Calculated properties

According to r2SCAN, BaC in I4_1/amd, #141 has a net magnetic moment μ of 0.36 μB/atom. According to r2SCAN, Pd12SnBi3 in P4/mmm, #123 has a net magnetic moment μ of 0.00 μB/atom. At the LDA level, C4H12Br4FeP in F-43m shows a net magnetic moment μ of 0.23 μB/atom. According to vdW-DF3-opt2, Pb3CdSe4 in R-3m has a net magnetic moment μ of 0.00 μB/atom. At the HSE06 level, MoGaF6 in Fm-3m shows a net magnetic moment μ of 0.38 μB/atom. At the r2SCAN level, Sc2MnPd5 in Pbam, #55 shows a net magnetic moment μ of 0.58 μB/atom. At the PBEsol level, Co2GaGe in Fm-3m, #225 shows a net magnetic moment μ of 0.29 μB/atom. According to PBEsol, HfCo2Ga in Fm-3m has a net magnetic moment μ of 0.24 μB/atom. In experiments on it, the saturation moment per atom is 0.135 μB (L2_1).